{"compound": "anatase (TiO2)", "method": "CHGNet 0.3.0 (machine-learned potential)", "unit cell volume [Å³]": 140.6, "number of formula units Z": 4}
{"compound": "TaHfSi", "space_group": "Ima2", "method": "PET-OMat-S (machine-learned potential)", "unit cell volume (12 atoms) [Å³]": 207.5, "volume per atom [Å³]": 17.29}
{"compound": "Sn2In3", "space_group": "P-3m1", "method": "LDA", "cell volume V (Z = 1) [Å³]": 137.8, "volume per atom [Å³]": 27.56}
{"compound": "CS2", "space_group": "P42/mnm", "method": "optB86b-vdW", "conventional cell volume [Å³]": 156.0, "number of formula units Z": 2}